Simulation summary

- CrPoI [P-3m1, trigonal]: r2SCAN magnetization μ_0M (r2SCAN) 0.00 T